crystal	symmetry	system	functional	remark	result
monoclinic hafnium dioxide	P2₁/c, monoclinic	Al_Hf–Ba_Hf pair	HSE06 hybrid DFT	the host may rearrange around Al_Hf–Ba_Hf(-1)	total magnetisation (charge state -1) 0 μB
Ca-La-Ir compound CaLaIr	P3m1, trigonal	-	GGA-PBEsol	-	elastic stiffness coefficient c13 18.16 GPa; elastic stiffness coefficient c33 31.12 GPa; elastic stiffness coefficient c44 7.58 GPa; unscreened plasma energy averaged over polarisation directions 1.893 eV; c-axis unscreened plasma energy 2.021 eV; ρ0λ averaged over transport directions 50.44 10⁻¹⁶ Ω m²
BaPt2SnSb	P21/m	-	r2SCAN meta-GGA	-	Vzz(Ba) 3.14 ×10²¹ V/m²; Ba quadrupolar asymmetry parameter ηQ 0.52; Ba NQCC (absolute value) 17.9 MHz; maximum barium nuclear quadrupole resonance (NQR) frequency 9.36 MHz; Vzz(Sn) -11.5 ×10²¹ V/m²; Sn quadrupolar asymmetry parameter ηQ 0.22
Ta₀.₆₅Al₀.₂₇Zr₀.₀₈O₂.₁₉ glass	-	-	r2SCAN+rVV10	a learned potential made the glass; this method failed its lab check; its conductivities tend to be low	100 K thermal conductivity by the Allen-Feldman (AF) method 0.338 W/m·K; 150 K thermal conductivity by the Allen-Feldman (AF) method 0.462 W/m·K; 200 K thermal conductivity by the Allen-Feldman (AF) method 0.552 W/m·K; 250 K thermal conductivity by the Allen-Feldman (AF) method 0.620 W/m·K; 400 K thermal conductivity by the Allen-Feldman (AF) method 0.740 W/m·K; 500 K thermal conductivity by the Allen-Feldman (AF) method 0.781 W/m·K
GeSi5C2	Pmm2	-	DFT-LDA	-	electronic DOS in a window of about ±0.2 eV centered on the Fermi energy 0.117 states/eV per atom
Ag-Sn compound Ag₂Sn₃	P6₃/mmc, hexagonal	-	GGA-PBEsol	-	electronic DOS in a window of about ±0.2 eV centered on the Fermi energy 0.446 states/eV per atom
Bi2In4S9	P-3c1	N on S's site, site 12g at 0.03 0.38 0.92, in the growth that favours it most	r2SCAN with HSE06 band edges	further charges may be stable	E_form (EF at midgap) 2.74 eV
CrRhO₄ (chromium rhodium oxide)	I4₁md, tetragonal	-	HSE06 hybrid DFT	-	largest absolute integrated magnetization in any Cr atomic sphere 1.96 μB; largest absolute integrated magnetization in any Rh atomic sphere 0.49 μB; largest absolute integrated magnetization in any O atomic sphere 0.19 μB
Rb₃Cu₂F₆ (rubidium copper fluoride)	I4/mmm, tetragonal	-	r2SCAN+U	-	magnetic moment per atom 0.1 Bohr magnetons per atom
Zn₂SnSiAs₄	I4̄, tetragonal	-	HSE06 hybrid DFT	-	calculated energy band gap 1.4 eV
Bi₄NiS₇ (bismuth nickel sulfide)	C2/m, monoclinic	-	r2SCAN meta-GGA	-	volume per atom 24 Å^3/atom
Y4CoIn	F-43m	-	r2SCAN meta-GGA	-	volume per atom 26 Å^3/atom
Ba-Pd-Zn compound Ba₂PdZn	Amm2, orthorhombic	-	r2SCAN+rVV10, harmonic	-	min ω_opt(Γ) (r2SCAN, < 0 if imaginary) 54 cm⁻¹; maximum Γ-point phonon frequency ω_max (r²SCAN, no non-analytic term correction) 152 cm⁻¹; lowest cell-doubling phonon frequency (r2SCAN, negative if imaginary) 28 cm⁻¹; wavenumber of the largest-magnitude imaginary phonon at the r2SCAN level including dispersion interactions (negative by convention, 0 if none) 0 cm⁻¹; highest lattice vibrational frequency from the r2SCAN meta-GGA 154 cm⁻¹; phonon DOS centroid (r2SCAN) 80 cm⁻¹
Tl₃Pu₂TiS₆ (thallium plutonium titanium sulfide)	C2/m, monoclinic	-	r2SCAN meta-GGA	-	magnetic moment per atom 0.9 Bohr magnetons per atom
GaAl₂CrS₆ (gallium aluminum chromium sulfide)	C2/c, monoclinic	-	r2SCAN meta-GGA	-	constant-volume specific heat (Cv, 298 K) 0.585 J g⁻¹ K⁻¹
(010)-oriented ZrAsTe surface	Immm, orthorhombic	-	r2SCAN meta-GGA	-	surface energy γ 0.4 J/m^2